W2CrB2 in P4/mbm
functional: DFT-r2SCAN
convex hull distance ΔE_hull: 0.0 meV/atom
cohesive energy E_c: 6.73 eV per atom
density of states at the Fermi energy: 0.47 per eV per atom
band-structure Sommerfeld coefficient γ_band: 5.60 mJ/(mol K²)
ρ_calc: 13.9 g/cm3
formation energy with SOC: -0.354 eV per atom

Rh3B in Imm2
functional: DFT-r2SCAN
convex hull distance ΔE_hull: 62 meV/atom
cohesive energy E_c: 5.80 eV per atom
density of states at the Fermi energy: 1.08 per eV per atom
band-structure Sommerfeld coefficient γ_band: 10.20 mJ/(mol K²)
ρ_calc: 10.9 g/cm3

GdFeCl in P-3m1
functional: r²SCAN+rVV10
convex hull distance ΔE_hull: 58 meV/atom
cohesive energy E_c: 4.67 eV per atom
density of states at the Fermi energy: 0.21 per eV per atom
band-structure Sommerfeld coefficient γ_band: 1.47 mJ/(mol K²)
ρ_calc: 6.15 g/cm3

Fe13Zn3 in Amm2
functional: DFT-r2SCAN
convex hull distance ΔE_hull: 26 meV/atom
cohesive energy E_c: 4.05 eV per atom
density of states at the Fermi energy: 0.61 per eV per atom
band-structure Sommerfeld coefficient γ_band: 22.9 mJ/(mol K²)
ρ_calc: 7.93 g/cm3